intermetallic Au4Al3 (I4/mmm, no. 139)
functional: PBEsol
volume of the conventional unit cell (14 atoms): 227.3 Å³

marcasite-type osmium diantimonide
functional: PBE+D3
cell volume: 128.2 Å³
number of atoms in the cell: 6
volume per atom: 21.36 Å³